Calculated properties

We ran r²SCAN+rVV10 on Ag2HgSCl2 in Cmc21 and found that its average Bader charge of Ag is 0.55 e, its average Bader charge of Hg is 0.63 e, its average Bader charge of S is -0.49 e and its average Bader charge of Cl is -0.62 e.
When BaLaSi in Pnma is calculated with r²SCAN, the average Bader charge of Ba is 0.97 e, the average Bader charge of La is 1.10 e and the average Bader charge of Si is -2.07 e.
We ran r²SCAN on Y7Ni5In6Ge3 in P-6 and found that its average Bader charge of Y is 1.63 e, its average Bader charge of Ni is -0.96 e, its average Bader charge of In is -0.47 e and its average Bader charge of Ge is -1.26 e.
We ran r²SCAN on SrRu2Ga2C in P4/mmm and found that its average Bader charge of Sr is 1.34 e, its average Bader charge of Ru is -0.13 e, its average Bader charge of Ga is -0.06 e and its average Bader charge of C is -0.96 e.
We ran r²SCAN+rVV10 on C5H5NO4S in P212121 and found that its average Bader charge of C is 0.33 e, its average Bader charge of H is 0.33 e, its average Bader charge of O is -1.35 e, its average Bader charge of N is -1.37 e and its average Bader charge of S is 3.46 e.
When LiPb2PdO6 in P21/c is calculated with r²SCAN, the average Bader charge of Li is 0.91 e, the average Bader charge of Pb is 1.88 e, the average Bader charge of Pd is 1.51 e and the average Bader charge of O is -1.03 e.
When Au3Zn2Sn2 in C2/m is calculated with r²SCAN, the average Bader charge of Au is -0.74 e, the average Bader charge of Zn is 0.57 e and the average Bader charge of Sn is 0.55 e.
We ran r²SCAN on Ni3Ga in I4/mmm and found that its average Bader charge of Ni is -0.14 e and its average Bader charge of Ga is 0.41 e.